DFT results

Task: estimate the r²SCAN result for Bi2In4S9 (P-3c1).
Answer: mean linear CTE at 300 K 10.1 10⁻⁶/K, mean αL (300–1000 K) 10.7 10⁻⁶/K, mean linear CTE at 300 K (full QHA) 10.6 10⁻⁶/K, Grüneisen parameter γ at 300 K 1.41, thermal pressure coefficient at 300 K 2.3 MPa/K and zero-point lattice expansion ΔV/V 0.44 % of volume

Task: estimate the r²SCAN result for FrMgGaF6 (Imma, orthorhombic).
Answer: me* 0.49 m₀

Q: What does r2SCAN+U give for potassium chromium trifluoride (I4/mcm, tetragonal)?
A: The magnetic moment per atom is 0.00 μB/atom.

Q: What does r2SCAN+SOC give for Sr2Ti4O9F2 (C2/m, monoclinic)?
A: The valence-band spin splitting is 0.00 meV, the coefficient α of the SOC-induced valence-band spin splitting is 0.00 eV Å, the SOC-induced conduction-band spin splitting is 0.00 meV and the spin-splitting strength α in the conduction band is 0.00 eV Å.

Task: estimate the HSE06 result for KLiMgTe2 (I-4m2).
Answer: calculated smallest valence-to-conduction band gap at the same k-point 3.188 eV and orientationally averaged effective hole mass (harmonic average) 0.682 m₀

Q: What does HSE06 give for ordered KBa0.5Ca0.5Cl3 (P21/c, monoclinic)?
A: The calculated minimum direct band gap is 6.79 eV and the calculated Eg^SOC is 6.77 eV.

Task: estimate the r2SCAN+rVV10 result for C10H16Cl2N2O4 (P21/c).
Answer: hole effective mass along c 5.3 m₀ and hole eff. mass (b direction) 7.5 m₀

Q: What does r2SCAN+rVV10 give for TeI3Cl (Pmn21)?
A: The E above hull is 56 meV atom⁻¹, the atomization energy per atom is 1.88 eV/atom, the D_calc is 4.55 g/cm^3 and the formation energy E_f calculated with spin–orbit coupling (SOC) is -0.239 eV/atom.

Task: estimate the r2SCAN+rVV10 result for I-42d AgGaS2(110) on P63/mmc Zr2N2S(0001).
Answer: ideal work of separation 0.60 J/m2, minimum interfacial distance 1.98 Å and interface dipole Δ 0.81 eV

Q: What does r²SCAN give for Mo3Mn8Si8 (Pnma, orthorhombic)?
A: The heat of formation is -0.40 eV/atom.

Q: What does r2SCAN+rVV10 give for BaSrZnS3 (Pnma, orthorhombic)?
A: The magnitude of the Sr quadrupole coupling constant is 27.4 MHz, the highest ν_NQR(Sr) is 4.37 MHz, the electric field gradient Vzz at Zn is -3.55 ×10²¹ V/m², the electric field gradient asymmetry η at the zinc nucleus is 0.01, the magnitude of the Zn quadrupole coupling constant is 10.5 MHz and the highest ν_NQR(Zn) is 3.14 MHz.

Q: What does HSE06 give for half-Heusler LiMgAs?
A: The calculated energy gap is 2.12 eV.